Calculated properties

Ni5MnO6 (space group #12) by r2SCAN+U → volume of the unit cell 226.1 Å³, number of formula units Z 2
Cs2S3 (space group #36) by r²SCAN → volume of the unit cell 702.8 Å³, number of atoms in the cell 20
Rb2KFe2S4 (space group #63) by r²SCAN → volume of the unit cell (Z = 4) 985.7 Å³
Fr2Cu3NiF10 (space group P-1) by r2SCAN+U → volume of the unit cell 253.8 Å³, number of formula units Z 1
Ti5AlPb2 (space group #140) by EAM (force field) (remark: doubtful: it relaxed to a cell whose proportions differ from the given one's by over 8%) → volume of the unit cell 712.4 Å³, number of formula units Z 4
Cs2NaAlH6 (space group #225) by PET-MAD-S 1.6+D3(BJ) (machine-learned potential) → volume of the unit cell 619.0 Å³, number of atoms in the cell 40, volume per atom 15.47 Å³
InAlNAs (space group P3m1) by PET-MAD-S 1.6 (machine-learned potential) → volume of the unit cell 75.23 Å³, number of atoms in the cell 4
BaHgO2 (space group #166) by r2SCANh → volume of the unit cell (hexagonal axes, Z = 3) 284.8 Å³
ordered Sr0.25Ca0.75Sb2 (space group #8) by vdW-DF-cx → volume of the unit cell 697.1 Å³, number of atoms in the cell 24
Ru2Co5 (space group #166) by PBEsol → volume of the unit cell (hexagonal axes, Z = 3) 240.8 Å³
WTiTe4 (space group #187) by rev-vdW-DF2 → volume of the unit cell (Z = 1) 157.1 Å³
HfZrN2O (space group #107) by HSE06 → volume of the unit cell 173.5 Å³, number of formula units Z 2, volume per atom 17.35 Å³